Compound	Symmetry	Theory	Electronic density of states at the Fermi level N(EF) [per eV per atom]
Ni₃S₂	R32, no. 155	DFT-r2SCAN	0.40